PBEsol predicts that BeZnO2 (beryllium zinc oxide) [No. 122] has a formation energy of -2.11 eV/atom.

r²SCAN predicts that astrakhanite-type Na2Cd(SO4)2·4H2O has a field gradient Vzz (Na) of -0.74 ×10²¹ V/m², a field gradient's asymmetry (Na) of 0.74, a quadrupole coupling size (Na) of 1.85 MHz, a highest NQR line (Na) of 1.01 MHz, a field gradient Vzz (Cd) of -4.15 ×10²¹ V/m² and a field gradient's asymmetry (Cd) of 0.62.

r²SCAN+U predicts that Tl3Fe2PaO6 (thallium iron protactinium oxide) [No. 164] has a field gradient Vzz (Fe) of 6.77 ×10²¹ V/m², a field gradient's asymmetry (Fe) of 0.00, a field gradient Vzz (O) of 1.52 ×10²¹ V/m², a field gradient's asymmetry (O) of 0.05, a quadrupole coupling size (O) of 0.942 MHz and a highest NQR line (O) of 0.282 MHz.

r²SCAN + SOC gives holes in the valence band of Cu3AsS4 [No. 31] (remark: The undoped crystal's own electrons and holes change the coefficient by 10 μV/K or more up to 10¹⁸ per cm³ at 300 K, up to 10²⁰ at 600 K and up to 10²⁰ at 900 K, and the second set's often at heavier doping and lower temperature too. Those values, of which some even have their sign reversed, hang on the gap, and on giving electrons and holes the same relaxation time. r2SCAN usually makes a gap too narrow. HSE06 gives these bands a gap of 0.94 eV) a highest power factor over relaxation time (with a coefficient of at least 100 microvolt per K, 300 K) of 8.9 ×10¹⁰ W/(m K² s).

r²SCAN gives intermetallic FePdPtAu [No. 99] a states at the Fermi level per eV per atom of its element (Fe 3d) of 0.60, a states at the Fermi level per eV per atom of its element (Pd 4d) of 0.26, a states at the Fermi level per eV per atom of its element (Pt 5d) of 0.35 and a states at the Fermi level per eV per atom of its element (Au 5d) of 0.14.

PBEsol + SOC predicts that intermetallic Mg2Tl [No. 189] has a superconducting temperature at other mu star (0.10) of 1.1 K and a superconducting temperature at other mu star (0.16) of 0.38 K.

r²SCAN+rVV10 gives ordered Hg0.5Cd0.5Te [No. 115] a compliances at 0 K (S11 + S12) of 26.9 1/TPa, a compliances at 0 K (S13) of -19.1 1/TPa and a compliances at 0 K (S33) of 46.3 1/TPa.

r²SCAN gives Zr4CN [No. 74] a volume of 16.8 Å³/atom.

r²SCAN gives intermetallic La6Ru2RhPt [No. 146] an electrons per atom (filled shells, Rh 4d) of 8.4, a band centre from the Fermi level (filled shells, Rh 4d) of -2.61 eV, an electrons per atom (filled shells, Pt 5d) of 8.9 and a band centre from the Fermi level (filled shells, Pt 5d) of -3.77 eV.

r²SCAN predicts that Mn2FeS4 (manganese iron sulfide) [No. 74] has a field gradient Vzz (Fe) of -2.65 ×10²¹ V/m² and a field gradient's asymmetry (Fe) of 0.33.

MACE-MPA-0 (machine-learned potential) gives a neutral Al-on-Zn antisite in BaZnGa2Al [I-4m2] (25-atom cell, from the pure elements) a formation energy of -0.08 eV.

PBEsol gives HgCoS2 (mercury cobalt sulfide) [No. 166] (remark: doubtful) a mean distance from the Hg site to its 2 nearest neighbours of 2.577 Å.